Computed values

1. CoTeSe in Pmn21, transition: Curie: PBE force theorem, mean field Curie temperature T$_{C}$ in the mean-field approximation (force theorem) 232 K